DFT results

According to LDA, tetragonal ZrSnTe4 (I-4, #82) has a unit cell volume (Z = 2) of 417.5 Å³.